DFT results

BEEF-vdW gives the (010) surface of Ga3AlAs2Sb2 (Cm) (10.5 Å film) a surface electron affinity of 4.41 eV.

HSE06 predicts that the (001) surface of Sb4Se3S3 (P21/m) (ending in Se over Sb and S, from the bulk band edges) has a surface electron affinity of 4.07 eV.